Calculated properties

With r2SCAN meta-GGA, we obtain for rhombohedral AuMnC2O6 (space group R-3, No. 148) (remark: another spin order may be lower) a magnetic moment of 4.0 μB/formula unit.

Calculations on tetragonal Zr3Co2Al5 (space group P4/mbm, No. 127) with r2SCAN meta-GGA yield a magnetic moment of 0.00 μB/formula unit.

With r2SCAN meta-GGA, we obtain for orthorhombic OsSeS (space group Pmn21, No. 31) a magnetic moment of 0.00 μB/formula unit.

Calculations on Fe4Al3 (space group I4/mmm) with DFT-LDA (remark: other calculations of this phase find no net moment) yield a magnetic moment of 8.66 μB/formula unit.

Calculations on cubic Fe4PtPd (space group F-43m, No. 216) with r2SCAN+rVV10 yield a magnetic moment of 11.91 μB/formula unit.

With r2SCAN+rVV10, we obtain for rhombohedral Na2Li4Mg10O13 (space group R-3m, No. 166) a magnetic moment of 0.00 μB/formula unit.

With DFT (PBE), we obtain for Al4Cr3C6 (space group R-3m) (remark: another spin order may be lower) a magnetic moment of 4.86 μB/formula unit.

Calculations on Nb2In11S4 (space group P-3m1) with r2SCAN meta-GGA yield a magnetic moment of 0.00 μB/formula unit.

Calculations on full-Heusler Rh2MnSb (space group Fm-3m, No. 225) with r2SCAN meta-GGA yield a magnetic moment of 5.5 μB/formula unit.

With r2SCAN meta-GGA, we obtain for orthorhombic Ba2HfOF6 (space group Cmcm, No. 63) a magnetic moment of 0.00 μB/formula unit.

Calculations on rhombohedral Ca2IrNi (space group R3m, No. 160) with HSEsol yield a magnetic moment of 0.22 μB/formula unit.

Calculations on TlSe-type thallium indium disulfide (space group I4/mcm, No. 140) with r2SCAN+rVV10 yield a magnetic moment of 0.00 μB/formula unit.

Calculations on tetragonal Zr2TiIn (space group P4/mmm, No. 123) with r2SCAN meta-GGA yield a magnetic moment of 0.00 μB/formula unit.

Calculations on RhCo (space group Pm-3m) with DFT (PBEsol) yield a magnetic moment of 3.04 μB/formula unit.

Calculations on tetragonal GaAl5Sb4As2 (space group P-4m2, No. 115) with r2SCAN+rVV10 yield a magnetic moment of 0.00 μB/formula unit.

With r2SCAN meta-GGA, we obtain for orthorhombic Sc6Mg5Bi (space group Cmmm, No. 65) a magnetic moment of 0.00 μB/formula unit.